DFT results

We ran r²SCAN on orthorhombic H₄MgN₁₂P₆ (space group Cmce) and found that its E_hull is 0.0 meV per atom, its atomization energy per atom is 4.48 eV per atom and its density is 2.89 g/cm³. When trigonal BrH₂I₃Pu₂ (space group P3m1) is calculated with r2SCAN+rVV10, the E_hull is 2 meV per atom, the atomization energy per atom is 3.54 eV per atom, the density is 7.41 g/cm³ and the formation energy per atom including spin-orbit coupling is -1.274 eV per atom. When monoclinic O₈Ti₃Zn₂ (space group C2/m) is calculated with r²SCAN, the E_hull is 47 meV per atom, the atomization energy per atom is 5.83 eV per atom and the density is 4.63 g/cm³. In experiments on ZnTi1.5O4 (alloy, spinel, Fd-3m), the density is 4.52 g/cm³ (X-ray density). We ran r2SCAN+rVV10 on Sr2ScInSe5 (space group Cmc21) and found that its E_hull is 18 meV per atom, its atomization energy per atom is 4.50 eV per atom and its density is 5.09 g/cm³. We ran r²SCAN on monoclinic NpO₆Se₂ (space group P2₁/c) and found that its E_hull is 0.0 meV per atom, its atomization energy per atom is 4.71 eV per atom, its density is 6.13 g/cm³ and its formation energy per atom including spin-orbit coupling is -1.768 eV per atom. We ran r2SCAN+U on tetragonal Ca₂F₆Ni (space group P4₂/mnm) and found that its E_hull is 71 meV per atom and its density is 3.30 g/cm³. When jadeite (AlNaO₆Si₂) is calculated with r²SCAN, the E_hull is 0.0 meV per atom, the atomization energy per atom is 6.11 eV per atom and the density is 3.34 g/cm³. Experiment gives it a density of 3.32 g/cm³ (pyroxene (jadeite)). When monoclinic GaH₆Li₃ (space group P2₁/c) is calculated with r²SCAN, the E_hull is 85 meV per atom, the atomization energy per atom is 2.36 eV per atom and the density is 1.94 g/cm³. When tetragonal Bi₂ClIO₂ (space group P4mm) is calculated with r2SCAN+rVV10, the E_hull is 12 meV per atom, the atomization energy per atom is 3.55 eV per atom, the density is 7.86 g/cm³ and the formation energy per atom including spin-orbit coupling is -1.132 eV per atom. We ran r2SCAN+rVV10 on C8H18N2S (space group P-1) and found that its E_hull is 149 meV per atom, its atomization energy per atom is 4.12 eV per atom and its density is 1.18 g/cm³. When BiMgAtO6 (space group P312) is calculated with r²SCAN, the E_hull is 99 meV per atom, the density is 7.29 g/cm³ and the formation energy per atom including spin-orbit coupling is -0.969 eV per atom. We ran r2SCAN+U on Cs2NiPuO6 (space group C2/m) and found that its E_hull is 134 meV per atom, its density is 5.71 g/cm³ and its formation energy per atom including spin-orbit coupling is -1.981 eV per atom. We ran r²SCAN on ZnAs2O4 (space group P42/mbc) and found that its E_hull is 20 meV per atom, its atomization energy per atom is 4.04 eV per atom and its density is 4.64 g/cm³. In the lab, ZnAs2O4 (leiteite, P21/c) shows a density of 4.62 g/cm³ (single crystal). When Mg(H2PO4)2·2H2O (space group P21/c) is calculated with r2SCAN+rVV10, the E_hull is 0.0 meV per atom, the atomization energy per atom is 4.44 eV per atom and the density is 2.31 g/cm³. When Sr3Fe2O5Cl2 (space group I4/mmm) is calculated with r2SCAN+U, the E_hull is 0.0 meV per atom and the density is 4.67 g/cm³. We ran r²SCAN on orthorhombic FeRbS₃Sc (space group Cmcm) and found that its E_hull is 20 meV per atom, its atomization energy per atom is 4.58 eV per atom and its density is 3.32 g/cm³. We ran r2SCAN+U on monoclinic BaO₁₂Ti₆ (space group C2/m) and found that its E_hull is 0.0 meV per atom and its density is 4.46 g/cm³. When orthorhombic F₂O₄V₃ (space group Pmn2₁) is calculated with r2SCAN+U, the E_hull is 16 meV per atom and the density is 4.46 g/cm³. We ran r2SCAN+rVV10 on C4H6N2O (space group Fdd2) and found that its E_hull is 198 meV per atom, its atomization energy per atom is 4.63 eV per atom and its density is 1.42 g/cm³. We ran r2SCAN+rVV10 on C14H10 (space group P21) and found that its E_hull is 138 meV per atom, its atomization energy per atom is 5.47 eV per atom and its density is 1.31 g/cm³. We ran r²SCAN on Ca4Al6O12Te (space group I-43m) and found that its E_hull is 0.0 meV per atom, its atomization energy per atom is 6.09 eV per atom, its density is 2.77 g/cm³ and its formation energy per atom including spin-orbit coupling is -3.209 eV per atom. When tetragonal GeMgN₂ (space group I-42d) is calculated with r²SCAN, the E_hull is 27 meV per atom, the atomization energy per atom is 4.50 eV per atom and the density is 4.43 g/cm³. In the lab, GeMgN2 (Pna21) shows a density of 4.41 g/cm³ (X-ray density, X-ray powder diffraction). We ran r2SCAN+rVV10 on monoclinic C₁₄H₁₉BrO₄ (space group P2₁) and found that its E_hull is 185 meV per atom, its atomization energy per atom is 4.61 eV per atom and its density is 1.70 g/cm³. When rhombohedral AuGeP (space group R3m) is calculated with r²SCAN, the E_hull is 52 meV per atom, the atomization energy per atom is 3.69 eV per atom, the density is 7.63 g/cm³ and the formation energy per atom including spin-orbit coupling is -0.119 eV per atom.